First-principles data

F migration by the vacancy mechanism in KF (rock-salt, charge +1) was studied in r2SCAN, where its migration energy for a nearest-neighbour jump of 3.76 Å equals 0.66 eV. Rb2AcNpO6 (Fm-3m) was studied in r2SCAN, where its formation energy relative to the convex hull equals 14 meV atom⁻¹, its cohesive energy E_c equals 5.45 eV per atom, its density equals 6.69 g/cm3 and its ΔH_f (incl. SOC) equals -2.848 eV per atom.